Calculations on Ca$_{2}$RhSbO$_{6}$ (P2$_{1}$/c) with r2SCAN yield an energy above hull of 26 meV/atom, a cohesive energy of 5.10 eV/atom, a density of 5.67 g/cm³ and a formation energy with spin-orbit coupling of -2.174 eV/atom.